crystal & space group & experiment & functional & result \\
\hline
Sr$_3$MgPdO$_6$ & R$\bar{3}$c, #167 & - & r2SCAN & ΔE$_{hull}$ 0.0 meV atom⁻¹; crystal binding energy relative to isolated atoms 5.02 eV atom⁻¹; mass density 5.51 g cm⁻³ \\
C$_7$H$_{15}$NaO$_7$Te & P2$_1$, #4 & - & r2SCAN+rVV10 & ΔE$_{hull}$ 161 meV atom⁻¹; crystal binding energy relative to isolated atoms 4.27 eV atom⁻¹; mass density 2.12 g cm⁻³; ΔE$_f$ with SOC -0.635 eV atom⁻¹ \\
Ca$_2$BN$_2$Cl & Pnma, #62 & Ca2BN2Cl (orthorhombic): density 2.523 g/cm³ (from X-ray cell) & r2SCAN & ΔE$_{hull}$ 0.0 meV atom⁻¹; crystal binding energy relative to isolated atoms 5.30 eV atom⁻¹; mass density 2.52 g cm⁻³ \\
BaLa2BeO5 & P21/c & - & r2SCAN & ΔE$_{hull}$ 0.0 meV atom⁻¹; crystal binding energy relative to isolated atoms 6.48 eV atom⁻¹; mass density 6.60 g cm⁻³ \\
RbTl2SF & P21/m & - & r2SCAN+rVV10 & ΔE$_{hull}$ 82 meV atom⁻¹; crystal binding energy relative to isolated atoms 3.24 eV atom⁻¹; mass density 6.59 g cm⁻³; ΔE$_f$ with SOC -1.288 eV atom⁻¹ \\
RbRhF$_4$ & C2/c, #15 & - & r2SCAN & ΔE$_{hull}$ 1 meV atom⁻¹; crystal binding energy relative to isolated atoms 3.89 eV atom⁻¹; mass density 4.87 g cm⁻³ \\
Ag$_3$PtF$_7$ & Cm, #8 & - & r2SCAN & ΔE$_{hull}$ 22 meV atom⁻¹; crystal binding energy relative to isolated atoms 3.23 eV atom⁻¹; mass density 6.80 g cm⁻³; ΔE$_f$ with SOC -1.386 eV atom⁻¹ \\
Sr$_5$Nb$_4$O$_{15}$ & P$\bar{3}$m1, #164 & Sr5Nb4O15 (phase not stated): density 5.49 g/cm³ (from XRD lattice parameters) & r2SCAN & ΔE$_{hull}$ 15 meV atom⁻¹; crystal binding energy relative to isolated atoms 6.42 eV atom⁻¹; mass density 5.45 g cm⁻³ \\
Gd2UO6 & Immm & - & r2SCAN & ΔE$_{hull}$ 0.0 meV atom⁻¹; crystal binding energy relative to isolated atoms 7.07 eV atom⁻¹; mass density 9.29 g cm⁻³; ΔE$_f$ with SOC -3.695 eV atom⁻¹ \\
CrP$_2$O$_8$ & C2/c, #15 & - & r2SCAN & ΔE$_{hull}$ 139 meV atom⁻¹; crystal binding energy relative to isolated atoms 4.92 eV atom⁻¹; mass density 2.85 g cm⁻³ \\
Rb3Hg2ZnF9 & P-3m1 & - & r2SCAN & ΔE$_{hull}$ 5 meV atom⁻¹; crystal binding energy relative to isolated atoms 3.22 eV atom⁻¹; mass density 5.88 g cm⁻³; ΔE$_f$ with SOC -2.380 eV atom⁻¹ \\
Rb2Ge3P3 & C2/m & - & r2SCAN+rVV10 & ΔE$_{hull}$ 0.0 meV atom⁻¹; crystal binding energy relative to isolated atoms 3.44 eV atom⁻¹; mass density 3.72 g cm⁻³ \\
K$_3$Fe(SO$_4$)$_3$ & R$\bar{3}$, #148 & - & r2SCAN+U & ΔE$_{hull}$ 0.0 meV atom⁻¹; mass density 2.72 g cm⁻³ \\
Al$_2$AsP & P$\bar{4}$m2, #115 & - & r2SCAN & ΔE$_{hull}$ 7 meV atom⁻¹; crystal binding energy relative to isolated atoms 4.04 eV atom⁻¹; mass density 3.06 g cm⁻³ \\
BiAsO$_3$ & P2$_1$/c, #14 & - & r2SCAN & ΔE$_{hull}$ 52 meV atom⁻¹; crystal binding energy relative to isolated atoms 4.03 eV atom⁻¹; mass density 6.84 g cm⁻³; ΔE$_f$ with SOC -1.198 eV atom⁻¹ \\
Cs3La2Br9 & R-3c & - & r2SCAN+rVV10 & ΔE$_{hull}$ 44 meV atom⁻¹; crystal binding energy relative to isolated atoms 3.91 eV atom⁻¹; mass density 4.31 g cm⁻³ \\
LiMgGaF6 & P42nm & - & r2SCAN & ΔE$_{hull}$ 0.0 meV atom⁻¹; crystal binding energy relative to isolated atoms 4.57 eV atom⁻¹; mass density 3.78 g cm⁻³ \\
FrSb(PO$_4$)$_2$ & P$\bar{3}$, #147 & - & r2SCAN & ΔE$_{hull}$ 0.0 meV atom⁻¹; mass density 4.58 g cm⁻³; ΔE$_f$ with SOC -2.170 eV atom⁻¹ \\
C26H36N2O6P2 & P-1 & - & r2SCAN+rVV10 & ΔE$_{hull}$ 155 meV atom⁻¹; crystal binding energy relative to isolated atoms 4.73 eV atom⁻¹; mass density 1.40 g cm⁻³ \\
C$_7$H$_7$NO$_3$S & P$\bar{1}$, #2 & - & r2SCAN+rVV10 & ΔE$_{hull}$ 417 meV atom⁻¹; crystal binding energy relative to isolated atoms 4.70 eV atom⁻¹; mass density 1.68 g cm⁻³ \\
Mn$_2$Sc$_2$O$_7$ & Fd$\bar{3}$m, #227 & - & r2SCAN+U & ΔE$_{hull}$ 0.0 meV atom⁻¹; mass density 4.70 g cm⁻³ \\
NaBeGaCl$_4$ & P2$_1$/m, #11 & - & r2SCAN & ΔE$_{hull}$ 73 meV atom⁻¹; crystal binding energy relative to isolated atoms 3.36 eV atom⁻¹; mass density 2.43 g cm⁻³ \\
C13H14Cl2SiZr & P-1 & - & r2SCAN+rVV10 & ΔE$_{hull}$ 156 meV atom⁻¹; crystal binding energy relative to isolated atoms 4.95 eV atom⁻¹; mass density 1.80 g cm⁻³ \\
Rb2Pa2S5 & Cmce & - & r2SCAN+rVV10 & ΔE$_{hull}$ 0.0 meV atom⁻¹; crystal binding energy relative to isolated atoms 5.26 eV atom⁻¹; mass density 5.67 g cm⁻³; ΔE$_f$ with SOC -1.849 eV atom⁻¹ \\